Calculated properties

formula, space group, functional, v_F (rms) [10⁵ m/s], "ω_p,a [eV]", "ω_p,b [eV]", c-axis plasma frequency [eV]
L12 trinickel silicide, -, r²SCAN, 1.66, 1.96, 1.96, 1.96
MoAlSi, P3212, r²SCAN, 2.92, 2.43, 2.43, 3.84
Na2Ba2In, P4/mbm, r²SCAN, 2.47, 1.96, 1.96, 2.04
MgB, R3̄m, r²SCAN, 8.29, 6.11, 6.11, 4.97
V₃Zn₂N, P4₁32, r²SCAN, 1.80, 1.44, 1.44, 1.44
NdNiAl, P-62m, r²SCAN, 3.07, 2.45, 2.45, 4.03
Y₂Au₆Cd, Immm, r²SCAN, 7.09, 3.80, 4.83, 5.26